crystal; space group; case; theory; remark; result
rhombohedral Sr₂RuGa; R3m; (0001) in-plane biaxial strain of +1.5%; PBEsol; without LO-TO splitting; highest phonon wavenumber at q = 0 (without LO–TO splitting) 229 cm-1
tetragonal FeNi₅Al₄; P4/mmm; -; r2SCAN; -; N(E_F) 0.52 per eV per atom
rhombohedral BaMg(SeO₄)₂; R-3; p-type carriers; HSE06 + SOC; The holes are so heavy that they may hop rather than move in bands, which the calculation assumes; "thermoelectric power at 300 K and a carrier density of 1e+18 cm⁻³ 740 uV/K; thermoelectric power at 300 K and a carrier density of 1e+19 cm⁻³ 542 uV/K; thermoelectric power at 300 K and a carrier density of 1e+20 cm⁻³ 347 uV/K; thermoelectric power at 300 K and a carrier density of 1e+21 cm⁻³ 169 uV/K"
YFeNi4; Cmmm; -; r2SCAN; -; "hyperbolic spectral bandwidth Δ(ħω) 0.00 eV; mean imaginary dielectric constant ε₂ due to interband transitions at wavelengths of 800 to 2500 nm 49"
monoclinic Al₄B₂N₄AsP; Cm; -; PBEsol; -; lowest zone-center optical phonon frequency (negative if imaginary) 148.1 cm-1
TlYS2; R-3m; electrons; r2SCAN + SOC; -; "thermoelectric power at 900 K and a carrier density of 1e+18 cm⁻³ -751 uV/K; thermoelectric power at 900 K and a carrier density of 1e+19 cm⁻³ -553 uV/K; thermoelectric power at 900 K and a carrier density of 1e+20 cm⁻³ -356 uV/K; thermoelectric power at 900 K and a carrier density of 1e+21 cm⁻³ -172 uV/K"
CsUTeO6; Imma; -; r2SCAN; -; "5p orbital population per Cs atom (occupied states) 6.0; barycentre of the filled part of the Cs 5p band referenced to the valence band edge E_v -8.12 eV; 6d orbital population per U atom (occupied states) 1.6; barycentre of the filled part of the U 6d band referenced to the valence band edge E_v -4.76 eV; 5f orbital population per U atom (occupied states) 2.6; barycentre of the filled part of the U 5f band referenced to the valence band edge E_v -2.07 eV"
cubic K₃Zn₄F₁₂; Im-3m; -; r2SCAN; -; formation enthalpy -2.7 eV/atom
triclinic C₁₈H₁₅N₃O₄; P-1; -; r2SCAN+rVV10; -; "2p orbital population per N atom (occupied states) 3.1; barycentre of the filled part of the N 2p band referenced to the valence band edge E_v -4.78 eV"
orthorhombic CuInO(PO₄); Pnma; T/K = 600; r2SCAN; -; 100 × F_cubic/F_harmonic at classical thermal displacements 20
VPd2Au; P4/mmm; -1.5% uniaxial strain along [100]; HSE06; doubtful; strain energy per atom 0.494 meV/atom
Hf2Si; I4/mcm; at 600 K; r2SCAN; -; "Λ_median of heat-carrying phonons 94 nm; median v_g (heat carriers) 2.3 km/s; median phonon lifetime (heat-carrying modes) 44 ps"
In3Te2; R-3m; -; r2SCAN; -; line resistivity at 8 nm linewidth and 300 K (square cross-section, r2SCAN) 47.5 μΩ cm
monoclinic Ga₂Si₂O₇; C2/m; -; PBEsol; -; formation enthalpy -2.4 eV/atom
C14H16B2F4N4; P21/c; -; r2SCAN+rVV10 shifted to the HSE06 gap; -; "refractive index (589 nm, 46° from c) 1.70; refractive index along the b axis at 589 nm 1.71; n (λ = 589 nm, E at 28° to a) 2.94"
FeIr6Ga; P4/mmm; -; r2SCAN + SOC; -; "magnetocrystalline anisotropy constant -12.6 MJ/m³; magneto-crystalline anisotropy energy E_MCA -8.8 meV per magnetic atom; spin-only magnetisation 0.36 T"
rhombohedral Ga₃AlN₄; R3m; -; r2SCAN; -; lowest zone-center optical phonon frequency (negative if imaginary) 107.8 cm-1
monoclinic In₇GaO₁₂; C2/c; self-trapped hole (STH); r2SCAN; -; "trapping energy 0.38 eV; height of the level above the top of the valence band 1.17 eV; structural distortion energy ΔE_dist 0.79 eV; activation energy for hopping 0.23 eV"
triclinic NiSeO₂; P1; -; r2SCAN+U; -; "hole effective mass along a direction 16° from [01−1] 3.2 m0; valence-band hole effective mass at an angle of 10° to the reciprocal axis a* 6.5 m0; hole effective mass along a direction 17° from [011] 16 m0"
NaMnSi₂O₆ pyroxene; -; -; PBEsol; -; formation enthalpy -2.4 eV/atom
Ga₀.₉₃₇₅In₀.₀₆₂₅As/Ge heterojunction on Ge(110); -; -; HSE06 + SOC; -; "valence band lineup (Ga0.9375In0.0625As measured from Ge) -0.539 eV; theoretical E_g(Ga0.9375In0.0625As) 1.204 eV; theoretical E_g(Ge) 0.716 eV"
YbAsO4; I41/amd; -; r2SCAN; -; "As-site V_zz -3.64 ×10²¹ V/m²; asymmetry parameter of the electric field gradient at As 0.13; absolute value of the nuclear quadrupole coupling constant of arsenic 27.4 MHz; highest nuclear quadrupole resonance frequency of arsenic 13.7 MHz; O-site V_zz 12.8 ×10²¹ V/m²; asymmetry parameter of the electric field gradient at O 0.12"
tetragonal SrAuSi₃; I4mm; -; LDA; -; atomic volume 19 Å3/atom
tetragonal LaMgPd₅P₂; P4/mmm; -; r2SCAN; -; "intensity reflection coefficient at 450 nm 51 %; intensity reflection coefficient at 550 nm 57 %; intensity reflection coefficient at 633 nm 61 %; intensity reflection coefficient at 650 nm 63 %"